Calculated properties

DFT-PBEsol run on Y4AgCd (#123) finished: in-plane ρ0 × λ (⊥ c) = 11.23 10⁻¹⁶ Ω m², ρλ figure of merit for c-axis transport = 53.85 10⁻¹⁶ Ω m², ν_VRH = 0.321, longitudinal wave velocity of the polycrystalline aggregate = 3.731 km/s, transverse acoustic velocity vT in polycrystalline form = 1.915 km/s, θD^el = 213.8 K
DFT-PBEsol run on zirconium trialuminide (#123), on the lattice of Mg3Zr finished: in-plane ρ0 × λ (⊥ c) = 11.85 10⁻¹⁶ Ω m², ρλ figure of merit for c-axis transport = 10.40 10⁻¹⁶ Ω m²
DFT (LDA) run on silver, +3% biaxial strain in the (111) plane finished: in-plane ρ0 × λ (⊥ c) = 8.902 10⁻¹⁶ Ω m², ρλ figure of merit for c-axis transport = 8.439 10⁻¹⁶ Ω m²
DFT-r2SCAN run on TaIr2Cu (#139) finished: in-plane ρ0 × λ (⊥ c) = 13.74 10⁻¹⁶ Ω m², ρλ figure of merit for c-axis transport = 6.277 10⁻¹⁶ Ω m²
r2SCAN+rVV10 run on CdB (#166), on the lattice of MgB finished: in-plane ρ0 × λ (⊥ c) = 8.873 10⁻¹⁶ Ω m², ρλ figure of merit for c-axis transport = 10.78 10⁻¹⁶ Ω m²